Calculated properties

P-3m1 SrMg2As2(0001) on I-42m Cu2HgGeS4(110)
functional: r2SCAN+rVV10 with HSE06 band edges
hole barrier from the film into the substrate: 0.38 eV
electron barrier from the substrate into the film: 1.16 eV

cubic PbS(100) covered by cubic InSb(100)
functional: r2SCAN+rVV10 with HSE06 band edges
hole barrier from the film into the substrate: 0.613 eV

orthorhombic KCuO<sub>2</sub>(110) covered by hexagonal ZnO(10-10)
functional: r2SCAN+rVV10 with HSE06 band edges
hole barrier from the film into the substrate: 1.17 eV
electron barrier from the substrate into the film: 0.753 eV

tetragonal SnO<sub>2</sub>(101) covered by orthorhombic SiSe<sub>2</sub>(100)
functional: r2SCAN+rVV10 with HSE06 band edges
hole barrier from the film into the substrate: 1.40 eV
electron barrier from the substrate into the film: 1.20 eV

tetragonal CaZnF<sub>4</sub>(001) covered by tetragonal CaGeN<sub>2</sub>(110)
functional: r2SCAN+rVV10 with HSE06 band edges
hole barrier from the film into the substrate: 4.17 eV
electron barrier from the substrate into the film: 0.359 eV

cubic YNiSb(110) covered by tetragonal AlInP<sub>2</sub>(112) [zincblende (110)]
functional: r2SCAN+rVV10 with HSE06 band edges
hole barrier from the film into the substrate: -0.91 eV
electron barrier from the substrate into the film: 0.88 eV

cubic CdS(100) covered by cubic InP(100), fit 2
functional: r2SCAN+rVV10 with HSE06 band edges
hole barrier from the film into the substrate: 0.61 eV
experiment: the interface of InP with CdS: valence band offset 0.77 eV (InP's edge is the higher, (110) face, crystalline CdS on InP(110), photoemission)

cubic Tm<sub>2</sub>O<sub>3</sub>(110) covered by tetragonal ZrO<sub>2</sub>(100)
functional: r2SCAN+rVV10 with HSE06 band edges
remark: 4f levels left out
hole barrier from the film into the substrate: 0.144 eV
electron barrier from the substrate into the film: 0.192 eV

P42/nmc ZrO2(001) on Fd-3m ZnAl2S4(100)
functional: r2SCAN+rVV10 with HSE06 band edges
hole barrier from the film into the substrate: -1.46 eV
electron barrier from the substrate into the film: 0.820 eV

cubic GaP(110) covered by hexagonal GaN(11-20), fit 2
functional: r2SCAN+rVV10 with HSE06 band edges
hole barrier from the film into the substrate: -1.19 eV
electron barrier from the substrate into the film: -0.207 eV

rhombohedral Bi<sub>2</sub>GeTe<sub>4</sub>(0001) covered by cubic InP(111)B
functional: r2SCAN+rVV10 with HSE06 band edges
hole barrier from the film into the substrate: 0.522 eV
electron barrier from the substrate into the film: 1.56 eV

trigonal Mg<sub>3</sub>Sb<sub>2</sub>(0001) covered by trigonal CaI<sub>2</sub>(0001)
functional: r2SCAN+rVV10 with HSE06 band edges
hole barrier from the film into the substrate: -3.99 eV
electron barrier from the substrate into the film: -0.226 eV

orthorhombic Cu<sub>2</sub>MgSiSe<sub>4</sub>(010) covered by orthorhombic K<sub>2</sub>Se<sub>3</sub>(110)
functional: r2SCAN+rVV10 with HSE06 band edges
hole barrier from the film into the substrate: -0.17 eV
electron barrier from the substrate into the film: -0.80 eV

cubic CdSe(100) covered by cubic BaO(100)
functional: r2SCAN+rVV10 with HSE06 band edges
hole barrier from the film into the substrate: -0.641 eV
electron barrier from the substrate into the film: 1.20 eV

cubic SrF<sub>2</sub>(111) covered by hexagonal MoS<sub>2</sub>(0001)
functional: r2SCAN+rVV10 with HSE06 band edges
hole barrier from the film into the substrate: 3.80 eV
electron barrier from the substrate into the film: -3.82 eV

SiO<sub>2</sub>(100) [P4<sub>1</sub>2<sub>1</sub>2] covered by cubic HfO<sub>2</sub>(110)
functional: r2SCAN+rVV10 with HSE06 band edges
hole barrier from the film into the substrate: 0.465 eV
electron barrier from the substrate into the film: -1.66 eV

HfO<sub>2</sub>(001) [Pbca] covered by orthorhombic ZrO<sub>2</sub>(100), fit 3
functional: r2SCAN+rVV10 with HSE06 band edges
hole barrier from the film into the substrate: 0.114 eV
electron barrier from the substrate into the film: -0.395 eV

tetragonal CdSnAs<sub>2</sub>(100) covered by cubic CdSe(100), fit 3
functional: r2SCAN+rVV10 with dielectric-dependent hybrid r2SCAN band edges
remark: not checked against measurements
hole barrier from the film into the substrate: -1.39 eV
electron barrier from the substrate into the film: 0.18 eV

I-42d CuInSe2(110) on P-4m2 AlGaAs2(112) [zincblende (110)], fit 2
functional: r2SCAN+rVV10 with HSE06 band edges
remark: not checked against measurements
hole barrier from the film into the substrate: -0.04 eV
electron barrier from the substrate into the film: -1.05 eV

cubic NaBr(100) covered by tetragonal InGaAs<sub>2</sub>(001) [zincblende (100)]
functional: r2SCAN+rVV10 with HSE06 band edges
hole barrier from the film into the substrate: 3.01 eV
electron barrier from the substrate into the film: -1.76 eV

orthorhombic V<sub>2</sub>MoO<sub>8</sub>(010) covered by cubic Ge(110)
functional: r2SCAN+rVV10 with HSE06 band edges
hole barrier from the film into the substrate: 1.52 eV
electron barrier from the substrate into the film: 0.25 eV

cubic GaAs(110) covered by tetragonal CuGaSe<sub>2</sub>(110)
functional: r2SCAN+rVV10 with HSE06 band edges
hole barrier from the film into the substrate: -0.31 eV

cubic AlSb(111)B covered by hexagonal WSe<sub>2</sub>(0001)
functional: r2SCAN+rVV10 with HSE06 band edges
hole barrier from the film into the substrate: -0.81 eV
electron barrier from the substrate into the film: -0.95 eV

orthorhombic Bi<sub>2</sub>SiO<sub>5</sub>(110) covered by tetragonal BaSrTi<sub>2</sub>O<sub>6</sub>(100) [perovskite (110)]
functional: r2SCAN+rVV10 with HSE06 band edges
hole barrier from the film into the substrate: -0.620 eV